Computed values

PET-MAD-S 1.6 (machine-learned potential) predicts that Cu3BiS4 (P-43m) has a cell volume of 162.3 Å³, a number of formula units Z of 1 and a volume per atom of 20.28 Å³.
PBE+D3(BJ) predicts that Janus SnSSe (P3m1) has a unit-cell volume of 72.09 Å³ and a number of formula units Z of 1.
DFT (r2SCAN) predicts that Li2BeCl4 (#122) has a unit-cell volume of 553.6 Å³, a number of atoms in the cell of 28 and a volume per atom of 19.77 Å³.
DFT (r2SCAN) gives NaCuO (#139) a cell volume V (Z = 8) of 355.0 Å³.
PET-OMat-S (machine-learned potential) gives Ti4NiCu3 (Pmm2) a cell volume V of 113.0 Å³, a number of atoms in the cell of 8 and a volume per atom of 14.13 Å³.
rev-vdW-DF2 predicts that AlB3N4 (Pm) has a conventional cell volume of 60.90 Å³, a number of atoms in the cell of 8 and a volume per atom of 7.613 Å³.
DFT (PBEsol) gives SnGe5Se5Te (#156) a volume of the unit cell (12 atoms) of 280.0 Å³.
hybrid DFT (HSE06) gives Pb2ZnF6 (#8) a conventional cell volume (18 atoms) of 271.8 Å³.
PET-MAD-S 1.6 (machine-learned potential) gives LuTaN2 (P63/mmc) a unit cell volume of 92.72 Å³ and a number of atoms in the cell of 8.
DFT (r2SCAN) predicts that BaSrZn2Si2 (#99) has a volume of the conventional unit cell of 146.9 Å³, a number of formula units Z of 1 and a volume per atom of 24.48 Å³.
DFT (r2SCAN) gives Y5Ga4 (#12) a conventional cell volume (Z = 2) of 446.1 Å³ and a volume per atom of 24.78 Å³.
PET-OMat-S (machine-learned potential) gives BaIr (R-3m) a conventional cell volume (hexagonal axes, 12 atoms) of 466.3 Å³ and a volume per atom of 38.86 Å³.
DFT (r2SCAN) gives Ti4Sb2P (#55) a volume of the conventional unit cell (14 atoms) of 266.8 Å³.
hybrid DFT (HSE06) predicts that Ba2NiGe (#160) has a volume of the conventional unit cell (hexagonal axes) of 444.7 Å³ and a number of formula units Z of 3.
Stillinger-Weber (force field) predicts that Zn3S2Se (#21) (remark: doubtful: it relaxed to a cell whose proportions differ from the given one's by over 8%) has a unit cell volume (12 atoms) of 233.9 Å³.
EAM (force field) gives PtCu (C2) a volume of the unit cell (16 atoms) of 205.0 Å³.